| formula | space group | case | theory | result | measured |
|---|---|---|---|---|---|
| RbB3S5 | P1 | - | AM05 | mean electron effective mass 1.15 electron masses | - |
| YCu₂O₄ | No. 15 | (111)-oriented surface, terminated by O over O and YO, from the bulk band edges | r2SCAN meta-GGA | surface ionization energy 5.32 eV | - |
| GeS₂ | No. 58 | - | HSE06 hybrid DFT | calculated band gap 0.76 eV | GeS2 (amorphous): optical gap = 3.15 eV |
| ordered CdTe₀.₂S₀.₈ | No. 119 | (001)-oriented surface, terminated by half a layer of Cd over Te, from the bulk band edges | HSE06 hybrid DFT | surface ionization energy 5.40 eV | - |